DFT results

According to r2SCAN, LaNiIrSnP (P4/nmm, No. 129) has a mean interband ε2 from 800 to 2500 nm of 28. According to r2SCAN, Ta4AlP (P4/mcc) has a mean interband ε2 from 800 to 2500 nm of 39. According to r2SCAN, MgZr2Rh2 (P4/mbm) has a mean interband ε2 from 800 to 2500 nm of 35. At the r2SCAN level, Y2HfPt2 (P4/mbm, No. 127) shows a mean interband ε2 from 800 to 2500 nm of 33.